Simulation summary

1. Ti2SiN4 (Cmmm): DFT-r2SCAN cell volume V 280.3 Å³, number of formula units Z 4, volume per atom 10.01 Å³
2. VFe₈ (No. 139): DFT-PBEsol (remark: doubtful) cell volume V (Z = 2) 198.7 Å³
3. tin ditelluride (No. 186): r2SCAN+D3(BJ) (remark: doubtful) cell volume V (Z = 2) 190.1 Å³
4. RbKPuF6 (P-31c): r2SCAN+U cell volume V (18 atoms) 391.9 Å³